{"compound": "CuPt-ordered InGaAs2", "space_group": "R3m", "system": "neutral gallium vacancy (VGa), 28-atom cell", "method": "GGA-PBEsol", "mean outward displacement of first-shell atoms from the defect site [Å]": -0.273, "max. displacement of host atoms [Å]": 0.524}
{"compound": "Sc2Mn3Be", "space_group": "Pmma", "method": "r²SCAN", "maximum on-site magnetic moment [μ_B]": 3.40, "saturation magnetisation μ_0M_s [T]": 0.00, "modulus of the electron spin polarization P(E_F) [%]": 0.0}
{"compound": "thallium tricyanomethanide", "space_group": "P-1", "method": "r²SCAN", "ε_∞": 3.02, "lowest zone-center optical phonon frequency [cm⁻¹]": 21, "highest zone-centre vibrational frequency including the LO shift [cm⁻¹]": 2274}
{"compound": "mercuric bromide", "space_group": "R-3m", "experiment": "HgBr2 (orthorhombic, Cmc21): density 6.11 g/cm³", "method": "r²SCAN+D4", "D_calc [g/cm³]": 6.63, "E_hull (compound itself excluded from the hull) [meV/atom]": 28}
{"compound": "AcAu5In", "space_group": "I-4m2", "method": "r²SCAN", "D_calc [g/cm³]": 14.82, "E_hull (compound itself excluded from the hull) [meV/atom]": -31, "E_coh [eV/atom]": 3.86, "N(E_F) [per eV per atom]": 0.43}
{"compound": "Nb2RuPt", "space_group": "P4/mmm", "method": "MACE-MPA-0 (machine-learned potential)", "remark": "without LO-TO splitting", "top zone-centre optical mode [cm⁻¹]": 182}
{"compound": "defect chalcopyrite mercury gallium telluride", "space_group": "I-4", "method": "WC", "hole effective mass (harmonic mean over directions) [m0]": 0.149}
{"compound": "KTa(BO3)2", "space_group": "R-3m", "method": "r²SCAN", "D_calc [g/cm³]": 4.46, "E_hull (compound itself excluded from the hull) [meV/atom]": 15, "E_coh [eV/atom]": 6.59}